Computed values

1. Li2SnGeS4 [Cm], -0.5% biaxial strain in the (100) plane: DFT (LDA) (remark: doubtful) hole effective mass (harmonic mean over directions) 0.611 m_0
2. AcK2S4U [P2/m, No. 10]: r²SCAN+rVV10 heat of formation -2.0 eV/atom